Computed values

[r2SCAN+rVV10] NdMg2(111) (Fd-3m)/Al(111) (Fm-3m) junction: work per unit area to separate the interface into two free surfaces = 2.05 J/m2, shortest film–substrate distance = 2.80 Å, contact potential difference Φ(NdMg2) − Φ(Al) = -0.83 eV
[r2SCAN+rVV10] Zr(0001) (P6_3/mmc)/CdCN2(01-12) (R-3m) junction (remark: this method failed a lab check: work of separation): work per unit area to separate the interface into two free surfaces = 3.14 J/m2
[r2SCAN+rVV10] Ia-3 In2O3(100) on Fm-3m Rb2PtCl6(100): work per unit area to separate the interface into two free surfaces = 0.661 J/m2, shortest film–substrate distance = 2.57 Å, dipole potential step across the interface = 2.01 eV
[r2SCAN+rVV10] Ag(001) on a Mo2N(001) substrate: reversible work per unit area to separate the interface into two free surfaces = 2.23 J/m2, work of adhesion (capped at twice the metal surface energy) = 2.23 J/m2, equilibrium contact angle = 44 degrees, interfacial distance = 2.40 Å
[r2SCAN+rVV10] Sr(0001) (P6_3/mmc)/HfSe3(001) (P2_1/m) junction (remark: this method failed a lab check: work of separation): work per unit area to separate the interface into two free surfaces = 2.05 J/m2
[r2SCAN+rVV10] F-43m SiC(110) on P-4m2 Ga2AsP(112) [zincblende (110)]: work per unit area to separate the interface into two free surfaces = 2.13 J/m2, shortest film–substrate distance = 1.92 Å, dipole potential step across the interface = 0.210 eV
[r2SCAN+rVV10] Ar(111) (Fm-3m)/ZrO2(110) (P2_1/c) junction: work per unit area to separate the interface into two free surfaces = 0.215 J/m2, shortest film–substrate distance = 3.04 Å, dipole potential step across the interface = -0.499 eV
[r2SCAN+rVV10] TaMoN(001) (P4/nmm)/MoS2(0001) (P6_3/mmc) junction (remark: this method failed a lab check: work of separation): work per unit area to separate the interface into two free surfaces = 0.895 J/m2